Calculated properties

Calculations on SrCuAs in P63/mmc with r²SCAN yield a root-mean-square displacement of strontium along the c axis at 298 K of 0.091 Å, a 298 K rms displacement ⟨u_⊥c²⟩^(1/2) of strontium atoms of 0.091 Å, a root-mean-square displacement of copper along the c axis at 298 K of 0.104 Å, a 298 K rms displacement ⟨u_⊥c²⟩^(1/2) of copper atoms of 0.092 Å, a root-mean-square displacement of arsenic along the c axis at 298 K of 0.101 Å and a 298 K rms displacement ⟨u_⊥c²⟩^(1/2) of arsenic atoms of 0.076 Å.

With PBEsol, we obtain for Ti3Pt in Cmcm a density of states N(E) averaged over approximately E_F ± 0.2 eV of 1.171 states/eV per atom, a G_H of 28.80 GPa, an aggregate Young's modulus Y (VRH) of 80.70 GPa, a VRH Poisson's ratio of 0.401, a longitudinal acoustic velocity (polycrystalline average) of 4.499 km/s and a transverse sound velocity v_t of the polycrystalline aggregate of 1.830 km/s.

With r²SCAN, we obtain for a neutral O vacancy in Ba11In6O3 in I4/mcm (site 8e at 0.25 0.25 0.25, O-rich) a formation energy of 5.94 eV.

With HSE06, we obtain for a (10-10) slab of Fe3Al2Si in P63/mmc (t_film = 12.4 Å) a computed energy gap of 0.00 eV.

With HSE06, we obtain for NiRhIr in I4mm a computed energy gap of 0.00 eV.

With r2SCAN+rVV10 with HSE06 band edges, we obtain for the fcc Co(111)/cubic C(111) interface (remark: this method failed a lab check: a barrier's change between two metals on one substrate) a Φ_Bn of 4.50 eV and a Φ_Bp of 0.809 eV.

With r²SCAN, we obtain for a H_i center in zinc-blende Si0.5Ge0.5 (ordered alloy structure) a (+1/-1) thermodynamic transition level above the valence band edge of 0.29 eV.

With r²SCAN, we obtain for ZrRhGa in P-62m a Zr 4d contribution to N(E_F) in states per eV per Zr atom of 0.69, a Rh 4d contribution to N(E_F) in states per eV per Rh atom of 0.45, a Ga 4s contribution to N(E_F) in states per eV per Ga atom of 0.020 and a Ga 4p contribution to N(E_F) in states per eV per Ga atom of 0.49.

Calculations on MoIr3 on top of AlGaN2(0001) with r2SCAN with HSE06 band edges (remark: this method failed its lab check) yield a Φ_Bn of 2.31 eV and a Φ_Bp of 1.87 eV.

Calculations on SiO2(101) (I-42d) covered by Ge2ON2(100) with r2SCAN+rVV10 with HSE06 band edges yield a valence band offset (Ge2ON2 relative to SiO2) of 1.17 eV and a conduction band offset (Ge2ON2 relative to SiO2) of -2.20 eV.

With r²SCAN, we obtain for MgGa9Al2 in P6/mmm an absorptive part of the interband relative permittivity at 3 eV of 4.9 and an absorptive part of the interband relative permittivity at 5 eV of 0.99.

With r²SCAN, we obtain for caesium hexafluoroantimonate (CsSbF6) in R-3m an average electron effective mass of 0.88 m_e.

With optB88-vdW, we obtain for La3Si2 in P4/mbm a net spin moment of 0.00 μ_B/atom.

Calculations on Ta4CdRh11 in Ama2 (long dopant–dopant distance) with WC yield a density of states N(E) averaged over approximately E_F ± 0.4 eV of 0.589 states/eV per atom.

Calculations on calcium ferrite-type strontium indium oxide with HSE06 yield an aa component of the lattice thermal conductivity tensor at 300 K (phonon Boltzmann equation, DFT-HSE06) of 5.04 W/mK, a κ_L along b at 300 K (BTE, HSE06) of 9.60 W/mK, a lattice part of the thermal conductivity parallel to c at 300 K (Boltzmann transport theory, HSE06 hybrid DFT) of 4.56 W/mK, a phonon mean-free-path at a normalised accumulated thermal conductivity of 0.5 at 300 K (Peierls–Boltzmann equation, HSE06) of 30.6 nm, an orientation-averaged phonon thermal conductivity at 300 K excluding phonon-isotope scattering (BTE with the HSE06 hybrid functional) of 6.43 W/mK and a proportion of heat-carrying phonon scattering due to 4-phonon interactions at 300 K (Peierls-Boltzmann equation, HSE06 hybrid functional) of 4.5 %.

With LDA, we obtain for Sn4S6SeTe in R3m (remark: doubtful: the gap is so narrow that the bands may be inverted) a directionally averaged hole effective mass (harmonic mean) of 0.941 m_e.

Calculations on MgIn2HfO6 in R3 with r²SCAN yield a largest component of the Pockels tensor of 2.49 pm/V, a maximum electro-optic figure of merit n³r of 20.7 pm/V and a largest electro-optic n³r normalised to the permittivity along the field of 1.50 pm/V.

With r²SCAN, we obtain for cubic perovskite lead(II) zirconate a n(Pb 6s) per atom summed over filled states of 1.9, a band center ε_6s − E_VBM of occupied Pb states of -6.12 eV, a n(Pb 6p) per atom summed over filled states of 0.8, a band center ε_6p − E_VBM of occupied Pb states of -2.70 eV, a n(Zr 4d) per atom summed over filled states of 1.8 and a band center ε_4d − E_VBM of occupied Zr states of -2.97 eV.

Calculations on Y4NiSb in P21/m with r²SCAN yield a Ni-site V_zz of 7.72 ×10²¹ V/m², an EFG asymmetry parameter η at the Ni site of 0.78, an abs(C_Q) for Ni of 30.2 MHz and a highest nuclear quadrupole resonance frequency of nickel of 16.6 MHz.

With r2SCAN shifted to the HSE06 gap, we obtain for K2Tl(HF2)F4 in P-1 a n (λ = 589 nm, E nearly ⊥ ab) of 1.48, a RI at 589 nm (vibration direction 21° from a) of 1.52 and a refractive index at 589 nm for light polarized at 12° to b of 1.55.

Calculations on KMgCoCl6 in P312 with r2SCAN+U+rVV10 yield an E above hull of 80 meV per atom and a mass density of 2.48 g/cm³.

Calculations on Pd7BiP2 in I4/mmm with r²SCAN yield a Bi-site V_zz of 19.9 ×10²¹ V/m², an EFG asymmetry parameter η at the Bi site of 0.00, an abs(C_Q) for Bi of 203 MHz, a highest nuclear quadrupole resonance frequency of bismuth of 33.8 MHz, a P-site V_zz of 0.78 ×10²¹ V/m² and an EFG asymmetry parameter η at the P site of 0.00.

With r2SCAN with HSE06 band edges, we obtain for W on N-terminated diamond(001) (remark: this method failed its lab check) a Φ_Bn of 3.20 eV and a Φ_Bp of 2.10 eV.

Calculations on Hf2TiAl3 in P63/mmc with r²SCAN yield a distance between nearest aluminum atoms of 2.61 Å, a nearest-neighbour Ti–Al distance of 2.69 Å and a nearest-neighbour Hf–Al distance of 3.02 Å.

Calculations on CaLaFeVO6 in Pc with r2SCAN+U yield a rigidity modulus of 87.8 GPa, a Young's modulus of elasticity of 227 GPa, a ν of 0.29, a mass density of 5.49 g/cm³, a hydrostatic bulk modulus of 182 GPa and a universal anisotropy index A^U of 0.06.

Calculations on PbGeSTe in Cm with PBEsol yield a unit-cell parameter a of 7.299 Å, a unit-cell parameter b of 4.157 Å, a cell parameter along the c axis of 13.90 Å, a mass density of 7.038 g/cm³, an average nearest-neighbor distance of 2.742 Å and a lattice parameter β (conventional cell) of 100.4 °.

With PBEsol, we obtain for MnFeGa in Pnma a majority-spin plasma energy of 2.9 eV, a majority-spin electronic density of states N_↑(E_F) of 0.31 per eV per atom, an EPC constant λ (majority spin) of 0.21, a transport EPC parameter in the majority spin channel of 0.21, a minority-spin plasma energy of 1.3 eV and a N(E_F) for minority spin of 0.24 per eV per atom.

Calculations on K3Co(CN)6 in P21/c with r²SCAN yield a rigidity modulus of 6.0 GPa, a Young's modulus of elasticity of 16.3 GPa, a ν of 0.36, a mass density of 1.92 g/cm³, a hydrostatic bulk modulus of 19.1 GPa and a universal anisotropy index A^U of 2.8. When it is measured, the density is 1.9 g/cm³.

With SOGGA11, we obtain for In3GaAs3Sb in Pm (-0.75% [001] uniaxial strain) an E_strain of 0.275 meV per atom and a uniaxial normal stress (compression negative) of -0.377 GPa.

Calculations on the Sn_Ga–Ge_Ga complex in wurtzite gallium mononitride with HSE06 yield an association energy for Fermi level at the valence band maximum (positive = bound) of -0.46 eV, an association energy for Fermi level in the middle of the gap (positive = bound) of -0.46 eV, an association energy for Fermi level at the conduction band minimum (positive = bound) of -0.46 eV and an association energy for neutral defects (positive = bound) of -0.46 eV.

Calculations on KS8 in I4/mmm with MACE-MPA-0 (machine-learned potential) yield a lowest zone-center optical phonon frequency (negative if imaginary) of -109.3 1/cm.

Calculations on Fe8O9 in P-1 with r2SCAN+U yield a mass density of 5.47 g/cm³ and an energy above the lowest-energy combination of other phases of 46 meV per atom.